{"compound": "AgIn2AsTe2", "space_group": "No. 119", "system": "start: HSE06", "method": "G₀W₀@HSE06", "lowest direct QP gap from one-shot GW starting from HSE06 [eV]": 0.67, "smallest vertical gap relative to the band gap E_g, both from HSE06-based G₀W₀ [eV]": 0.00}